Calculations on TiSe (titanium monoselenide) (P-6m2, No. 187) with r2SCAN yield a NN Ti–Se separation of 2.60 Å.